Crystal	Symmetry	Method	Result
1T-HfSe2	P-3m1	PBE+D3(BJ)	unit-cell volume 72.60 Å³; number of formula units Z 1; volume per atom 24.20 Å³
Sr2Ag	No. 62	r²SCAN+SOC	unit-cell volume (Z = 4) 460.6 Å³; volume per atom 38.38 Å³
LiAlHO	No. 8	r²SCAN+rVV10	unit-cell volume 1382 Å³; number of formula units Z 36
LuAP (lutetium orthoaluminate)	-	PBE0	unit-cell volume 198.6 Å³; number of atoms in the cell 20; volume per atom 9.930 Å³
Zn3InGaSe6	No. 146	hybrid DFT (HSE06)	unit-cell volume (hexagonal axes) 828.9 Å³; number of atoms in the cell 33; volume per atom 25.12 Å³
Sc3Fe2Cu	P4/mmm	SevenNet-0 (machine-learned potential)	unit-cell volume (Z = 1) 96.17 Å³
ZrTiZn2Si4	No. 99	hybrid DFT (HSE06)	unit-cell volume 120.3 Å³; number of formula units Z 1; volume per atom 15.04 Å³
Ti3ZrO8	No. 38	SevenNet-l3i5 (machine-learned potential)	unit-cell volume 315.5 Å³; number of formula units Z 2; volume per atom 13.14 Å³
KNa2NbBr8	No. 2	r²SCAN+rVV10	unit-cell volume (Z = 1) 358.4 Å³; volume per atom 29.87 Å³
MnFeB2	No. 11	DFT (r2SCAN)	unit-cell volume (8 atoms) 66.00 Å³
CuPt-ordered In2PAs	-	GFN1-xTB (tight binding)	unit-cell volume (hexagonal axes) 326.8 Å³; number of formula units Z 3
Mg3GaN3	No. 10	DFT (r2SCAN)	unit-cell volume 169.8 Å³; number of formula units Z 2; volume per atom 12.13 Å³
c-trizirconium tetranitride	No. 220	DFT (r2SCAN)	unit-cell volume 311.4 Å³; number of atoms in the cell 28
Ca2Fe3Sb2O12	No. 12	r²SCAN+U	unit-cell volume (Z = 2) 495.1 Å³
MgSc7In23TcS48	No. 146	DFT (r2SCAN)	unit-cell volume (hexagonal axes, 240 atoms) 5256 Å³
ZnNi2O4	No. 141	r²SCAN+U	unit-cell volume (Z = 4) 276.1 Å³